First-principles data

Q: What does hybrid DFT (HSE06) give for Ga$_{3}$In$_{2}$P$_{3}$Sb$_{2}$ (R3m, rhombohedral)?
A: The unit-cell volume (hexagonal axes) is 775.6 Å³ and the number of formula units Z is 3.

Q: What does DFT (r2SCAN) give for IrMo$_{2}$O$_{6}$ (P$\bar{3}$m1, trigonal) (remark: not the ground state)?
A: The unit cell volume (9 atoms) is 89.40 Å³.

Task: estimate the r2SCAN+rVV10 result for Al$_{2}$CuAsSe$_{2}$ (I$\bar{4}$m2, tetragonal).
Answer: unit cell volume 261.5 Å³ and number of atoms in the cell 12

Q: What does optB88-vdW give for AuNi$_{5}$ (P4/mmm, tetragonal)?
A: The cell volume V (6 atoms) is 72.64 Å³.